First-principles data

PBEsol+DMFT run on Ba3SrNi2Bi2O12 (space group P-4m2) finished: largest lasting moment of a d shell in the paramagnet = 0.233 μB, largest instantaneous moment of a d shell = 1.264 μB, mass enhancement of the quasiparticles = 1.427
PBEsol+DMFT run on TiNbCr2N4 (titanium niobium chromium nitride) (space group #25), at 4.5 GPa finished: largest lasting moment of a d shell in the paramagnet = 2.163 μB, largest instantaneous moment of a d shell = 2.628 μB
PBEsol+DMFT run on intermetallic Ti8Co5Ir3 (space group #139) finished: largest lasting moment of a d shell in the paramagnet = 0.768 μB, largest instantaneous moment of a d shell = 1.606 μB, mass enhancement of the quasiparticles = 1.965
PBEsol+DMFT run on Mn2CoAuSb2 (manganese cobalt gold antimonide) (space group #115) finished: largest lasting moment of a d shell in the paramagnet = 3.740 μB, largest instantaneous moment of a d shell = 3.853 μB
PBEsol+DMFT run on Co2NiCdN (cobalt nickel cadmium nitride) (space group #123) finished: largest lasting moment of a d shell in the paramagnet = 0.871 μB, largest instantaneous moment of a d shell = 1.555 μB, mass enhancement of the quasiparticles = 3.063
PBEsol+DMFT run on CoNi5 (space group P4/mmm), -0.8% uniaxial strain along [110] finished: largest lasting moment of a d shell in the paramagnet = 1.146 μB, largest instantaneous moment of a d shell = 1.719 μB, mass enhancement of the quasiparticles = 2.403
PBEsol+DMFT run on In2PbMnCl6 (indium lead manganese chloride) (space group #148) finished: largest lasting moment of a d shell in the paramagnet = 4.849 μB, largest instantaneous moment of a d shell = 4.864 μB
PBEsol+DMFT run on NbRbCsCl4Br2 (space group #119) finished: largest lasting moment of a d shell in the paramagnet = 0.929 μB, largest instantaneous moment of a d shell = 1.617 μB
PBEsol+DMFT run on ThCr2Si2-type Ni2BaAs2 finished: largest lasting moment of a d shell in the paramagnet = 0.075 μB, largest instantaneous moment of a d shell = 1.006 μB, mass enhancement of the quasiparticles = 1.254
PBEsol+DMFT run on intermetallic TiRhCu2Al8 (space group #89) finished: largest lasting moment of a d shell in the paramagnet = 0.314 μB, largest instantaneous moment of a d shell = 1.674 μB, mass enhancement of the quasiparticles = 1.095
PBEsol+DMFT run on CoPd5 (space group Cmmm), at 7.5 GPa finished: largest lasting moment of a d shell in the paramagnet = 1.914 μB, largest instantaneous moment of a d shell = 2.010 μB
PBEsol+DMFT run on Co2CaSiP (space group #107) finished: largest lasting moment of a d shell in the paramagnet = 0.174 μB, largest instantaneous moment of a d shell = 1.360 μB
PBEsol+DMFT run on intermetallic Ni5AuAg2 (space group #42) finished: largest lasting moment of a d shell in the paramagnet = 0.423 μB, largest instantaneous moment of a d shell = 1.018 μB, mass enhancement of the quasiparticles = 2.853
PBEsol+DMFT run on Heusler Co2FeGe (space group #225), point defect Cu_{Fe}, 1 of 8 replaced finished: largest lasting moment of a d shell in the paramagnet = 2.612 μB, largest instantaneous moment of a d shell = 2.795 μB
PBEsol+DMFT run on V3CP (space group #63), -0.5% biaxial strain parallel to (001) finished: largest lasting moment of a d shell in the paramagnet = 0.166 μB, largest instantaneous moment of a d shell = 1.813 μB, mass enhancement of the quasiparticles = 1.230
PBEsol+DMFT run on orthorhombic NiLuO3, shear strain of +6.75% between the [010] and [100] directions finished: largest lasting moment of a d shell in the paramagnet = 0.724 μB, largest instantaneous moment of a d shell = 1.406 μB, mass enhancement of the quasiparticles = 3.000